compound; symmetry; case; theory; result
tetragonal YIrSi₃; I4mm; -; HSE06 hybrid DFT; volume per atom 17 Å3/atom
rhombohedral Sc₂S₃; R3̄c; (101̄0) face, film thickness 5.5 Å; DFT (PBEsol); surface ionization potential (IP) 6.7 eV
MoVPt2S8; P2; -; PBEsol+DMFT; theoretical electronic band gap 0.0 eV
Pd6Cu2Au; Fmmm; -; r2SCAN meta-GGA; "intensity reflection coefficient at 450 nm 59 %; intensity reflection coefficient at 550 nm 66 %; intensity reflection coefficient at 633 nm 68 %; intensity reflection coefficient at 650 nm 69 %"
monoclinic Fe₈Co₂Ga; C2/m; -; r2SCAN meta-GGA; formation energy per atom -0.1 eV atom⁻¹
trigonal YMgNi₂Ga₂; P3̄m1; -; r2SCAN meta-GGA; "Vzz(Y) -3.76 ×10²¹ V/m²; EFG asymmetry parameter η at the Y site 0.00; Vzz(Mg) 0.67 ×10²¹ V/m²; EFG asymmetry parameter η at the Mg site 0.00; Mg quadrupolar coupling magnitude 3.22 MHz; highest pure quadrupole resonance frequency of magnesium 0.965 MHz"
rhombohedral Ba₂Mg₁₇; R3̄m; -; r2SCAN meta-GGA; "superconducting gap Δ 0.017 meV; London penetration depth λL 69 nm; superconducting coherence length 3900 nm; phonon-enhanced Sommerfeld coefficient 36 mJ/(K² mol of formula units); total DOS at the Fermi level (both spins) 0.59 per eV per atom; plasma energy ħω_p 3.3 eV"
cubic Ti₃ZnN; Pm3̄m; -; r2SCAN meta-GGA; formation energy per atom -1.0 eV atom⁻¹
trigonal Mo₃TiC₂Ge₂; P3m1; -; PET-OMat-S (machine-learned potential); "G_Hill 90.92 GPa; E_Hill 236.8 GPa; single-crystal elastic constant C11 286.4 GPa; single-crystal elastic constant C12 130.1 GPa; single-crystal elastic constant C13 167.6 GPa; single-crystal elastic constant C33 303.1 GPa"
monoclinic LuGa₃C₃; Cc; -; AM05; direction-averaged hole mass mh (harmonic mean) 0.836 m₀
YbCuPb; P63/mmc; -; r2SCAN meta-GGA; "imaginary part of the interband dielectric function at 3 eV 9.2; imaginary part of the interband dielectric function at 5 eV 8.2"
tetragonal K₂SrCeF₈; I4̄m2; -; r2SCAN meta-GGA; "energy difference between the first and second conduction bands 0.00 eV; hole effective mass 7.4 m₀; hole DOS effective mass 6.0 m₀; effective DOS Nv (T = 300 K) 3.7e+20 cm⁻³; energy separation between the two highest valence bands 0.03 eV"